DFT results

1. Mg2CrWO6 (P21/c, no. 14): r²SCAN+U CBM effective mass 1.10 mₑ
2. CaAg2SiSe4 (I222, no. 23), selenium vacancy, in the growth that favours it most: r²SCAN+rVV10 with HSE06 band edges (remark: further charges may be stable) midgap formation energy 1.21 eV
3. CsBrF2 (Pnma): DFT-r2SCAN r²SCAN energy gap without spin-orbit interaction 3.91 eV
4. NiF2(110) (P42/mnm)/ZnPdF6(12-32) (R-3) heterostructure: r²SCAN+rVV10 with HSE06 band edges valence band discontinuity ΔE_v (positive if higher in the film) 1.42 eV, conduction band discontinuity ΔE_c (positive if higher in the film) 3.50 eV
5. Cu3VO6 (P-1, no. 2): DFT-r2SCAN maximum local magnetic moment 0.61 μB, magnetization 0.00 T, ferromagnetic stabilization energy relative to the lowest competing magnetic order -11 meV per magnetic atom
6. LuOI (P4/nmm), holes: HSE06 + spin-orbit coupling thermoelectric power at 600 K and a carrier density of 1e+18 cm⁻³ 740 uV/K, thermoelectric power at 600 K and a carrier density of 1e+19 cm⁻³ 542 uV/K, thermoelectric power at 600 K and a carrier density of 1e+20 cm⁻³ 348 uV/K, thermoelectric power at 600 K and a carrier density of 1e+21 cm⁻³ 164 uV/K
7. AlB2-type TaB2 (P6/mmm): rSCAN calculated band-gap energy 0.0 eV [measured: band gap = 0 eV (metallic, no gap)]
8. CaB3O3(OH)5·H2O (P-1): r²SCAN+rVV10 bandgap pressure coefficient α_P 123 meV/GPa, calculated bandgap volume deformation potential α_V -4.73 eV, calculated dE_g^dir/d ln V -4.84 eV, B 38.6 GPa
9. KZn4P3 (R-3m), interstitial P, in the growth that favours it most: r²SCAN with HSE06 band edges (remark: further charges may be stable) defect formation energy at the valence band maximum (q = 0) 1.32 eV, defect formation energy at the valence band maximum (q = -1) 1.33 eV
10. CaSeO4 (calcium selenate) (Cmce, no. 64): DFT-r2SCAN root mean square displacement (RMSD) of O along the crystallographic a axis at 298 K 0.118 Å, RMS atomic displacement (O, b axis, 298 K) 0.117 Å, u_rms of O along c at 298 K 0.097 Å
11. YCu2GaAl (P4/nmm, no. 129): DFT-r2SCAN ⟨q_Bader⟩(Y) 1.72 e, ⟨q_Bader⟩(Cu) -1.26 e, ⟨q_Bader⟩(Ga) -0.38 e, ⟨q_Bader⟩(Al) 1.18 e
12. Nb3Ru (Pm-3n, no. 223): DFT-r2SCAN modulus of rigidity 77 GPa, modulus of elasticity 207 GPa
13. BaIn2Te4 (Cccm, no. 66): r²SCAN+rVV10 crystal density 5.51 g cm⁻³, signed distance to the hull of all other phases (positive above) -56 meV atom⁻¹, E_coh 3.46 eV atom⁻¹
14. K2ZnMnCl6 (R-3, no. 148): r²SCAN+U CBM effective mass 0.43 mₑ
15. CsTlBe2F8 (C2/m, no. 12): r²SCAN shifted to the HSE06 gap refractive index along the b axis at 589 nm 1.44, refractive index along a* (λ = 589 nm) 1.45, index of refraction for c-polarized light (589 nm) 1.46
16. CdSiN2 (Pna21, no. 33): DFT-r2SCAN Pugh's ratio B/G 1.97, compressional wave velocity 7.36 km/s, shear wave velocity 4.05 km/s, average sound speed v_avg 4.51 km/s, Debye temperature T_D 589 K, minimum lattice contribution to the thermal conductivity 1.7 W m⁻¹ K⁻¹